Computed values

crystal, space group, theory, energy above the convex hull [meV/atom], DOS at the Fermi level [per eV per atom], band-structure Sommerfeld coefficient γ_band [mJ/(mol K²)], mass density [g/cm^3], formation enthalpy with spin-orbit coupling [eV atom⁻¹]
Co4AmO8, C2/m, r2SCAN+U, 150, 0.33, 10.3, 6.98, -1.550